Computed values

| formula | space group | theory | DOS within ~0.2 eV of EF [states/eV per atom] | Fermi-surface average of vF [10⁵ m/s] |
|---|---|---|---|---|
| RuCuZn2 | P4/mmm | LDA | 0.388 | 4.573 |